Simulation summary

Formula; Symmetry; Theory; Lowest optical-branch frequency at the BZ center (negative for an imaginary mode) [1/cm]
BaAu2; P6/mmm; r²SCAN; 45.33